Calculated properties

r2SCANh+SOC run on CaMg2ZnBi2N6 (P1) finished: conventional cell volume (12 atoms) = 179.9 Å³, volume per atom = 15.00 Å³
PBEsol run on Ni2AgSn (Fm-3m) finished: conventional cell volume (Z = 4) = 225.6 Å³